First-principles data

We ran PBEsol on tetragonal yttrium lutetium phosphide Y4LuP5 [I4/m, tetragonal] (+1% isotropic strain within the (001) plane) and found that its density of states within about 0.2 eV of the Fermi energy is 0.117 states/eV per atom, its strain energy per atom is 3.099 meV per atom and its average in-plane stress (σ$_{xx}$ + σ$_{yy}$)/2 (tensile > 0) is 2.288 GPa.